Q: What does DFT-HSE06 give for BaO (space group F-43m, #216)?
A: The unit cell volume (8 atoms) is 206.7 Å³.

Task: estimate the DFT-r2SCAN result for EuNi4Au (space group F-43m).
Answer: unit cell volume 342.7 Å³ and number of formula units Z 4

Task: estimate the DFT-r2SCAN result for Pr8YGa (space group P-3m1, #164).
Answer: unit cell volume (10 atoms) 353.6 Å³

Q: What does DFT-r2SCAN give for Fe2CoNi (space group P4/mmm, #123)?
A: The unit-cell volume (4 atoms) is 45.80 Å³ and the volume per atom is 11.45 Å³.

Task: estimate the DFT-r2SCAN result for ZnAg6Al (space group P-6m2, #187).
Answer: cell volume (Z = 1) 132.3 Å³ and volume per atom 16.54 Å³

Q: What does MACE-MPA-0 (machine-learned potential) give for In2Al3PAs4 (space group Cm)?
A: The cell volume V is 500.2 Å³ and the number of formula units Z is 2.

Task: estimate the DFT-PBEsol result for Cu2AlGaS4 (space group I-4).
Answer: unit cell volume 290.5 Å³ and number of atoms in the cell 16

Q: What does r2SCAN+rVV10 give for NiCoS2 (space group P3m1, #156)?
A: The cell volume is 64.88 Å³ and the number of formula units Z is 1.

Task: estimate the DFT-r2SCAN result for Ta5Ga3 (space group I4/mcm, #140).
Answer: cell volume (Z = 4) 532.2 Å³ and volume per atom 16.63 Å³

Task: estimate the DFT-PBEsol result for SnPbCd2SeTe3 (space group Pm, #6).
Answer: conventional cell volume 263.7 Å³ and number of formula units Z 1

Q: What does SevenNet-l3i5 (machine-learned potential) give for Sr2PbSnO6 (space group Fm-3m, #225)?
A: The volume of the unit cell (Z = 4) is 596.1 Å³.

Task: estimate the r2SCAN0 result for Rb4Re2O9 (space group P2_1, #4).
Answer: cell volume V (30 atoms) 603.3 Å³

Task: estimate the DFT-r2SCAN result for ZrRuZn2 (space group P4/mmm).
Answer: unit cell volume (Z = 1) 62.81 Å³ and volume per atom 15.70 Å³

Q: What does r2SCAN+SOC give for VPtGe (space group P2_1/m, #11)?
A: The volume of the conventional unit cell is 86.76 Å³, the number of atoms in the cell is 6 and the volume per atom is 14.46 Å³.

Task: estimate the r2SCAN+rVV10 result for Pt5Te8 (space group P-3m1, #164).
Answer: cell volume 324.0 Å³ and number of formula units Z 1

Q: What does DFT (LDA) give for α-Bi?
A: The unit cell volume (hexagonal axes, 6 atoms) is 200.5 Å³ and the volume per atom is 33.42 Å³.

Task: estimate the DFT-r2SCAN result for Al5Si (space group Cm, #8).
Answer: conventional cell volume 187.3 Å³ and number of formula units Z 2

Q: What does DFT-r2SCAN give for Co2Pt (space group Pnma, #62)?
A: The cell volume is 150.4 Å³, the number of formula units Z is 4 and the volume per atom is 12.53 Å³.

Task: estimate the r2SCAN+rVV10 result for ZnIn2SnSb4 (space group I-42m, #121).
Answer: unit cell volume 527.0 Å³, number of atoms in the cell 16 and volume per atom 32.94 Å³

Q: What does r2SCAN+D3(BJ) give for CuClI (space group C2/m, #12)?
A: The cell volume V is 310.6 Å³ and the number of atoms in the cell is 12.

Q: What does DFT-PBE give for BaSnHf2O6 (space group P4/mmm, #123)?
A: The unit cell volume is 146.1 Å³ and the number of formula units Z is 1.

Q: What does DFT-PBE give for CaFe4Sb12 (space group Im-3)?
A: The volume of the unit cell is 778.9 Å³ and the number of atoms in the cell is 34.

Task: estimate the r2SCAN+rVV10 result for Ba2Ta2O7 (space group Cmcm, #63).
Answer: cell volume 639.8 Å³ and number of atoms in the cell 44

Q: What does DFT-r2SCAN give for Mg3ZrIn4 (space group I4/mmm, #139)?
A: The volume of the conventional unit cell (16 atoms) is 352.3 Å³ and the volume per atom is 22.02 Å³.

Q: What does rev-vdW-DF2 give for In4BN4Sb (space group R3m, #160)?
A: The cell volume (hexagonal axes) is 497.2 Å³, the number of formula units Z is 3 and the volume per atom is 16.57 Å³.

Q: What does DFT-r2SCAN give for YAg2Si2 (space group I4/mmm, #139)?
A: The cell volume is 183.7 Å³, the number of formula units Z is 2 and the volume per atom is 18.37 Å³.

Task: estimate the DFT-HSE06 result for Sr17MgCu18P18 (space group P-3m1, #164).
Answer: unit cell volume 1113 Å³ and number of atoms in the cell 54

Q: What does r2SCAN+rVV10 give for Bi4As2S3 (space group P-3m1, #164)?
A: The unit cell volume (9 atoms) is 237.4 Å³.

Task: estimate the DFT-r2SCAN result for cinnabar (HgS) (space group P3_221, #154).
Answer: cell volume 152.5 Å³ and number of atoms in the cell 6

Task: estimate the optB88-vdW result for Ba2ZrTiO6 (space group Fm-3m, #225).
Answer: volume of the conventional unit cell 563.6 Å³, number of formula units Z 4 and volume per atom 14.09 Å³

Task: estimate the r2SCAN+rVV10 result for YMgLaAg (space group F-43m).
Answer: cell volume 437.4 Å³ and number of formula units Z 4

Q: What does r2SCAN+D4 give for C6Cl2N2S4 (space group P21/c)?
A: The volume of the unit cell is 469.2 Å³, the number of formula units Z is 2 and the volume per atom is 16.76 Å³.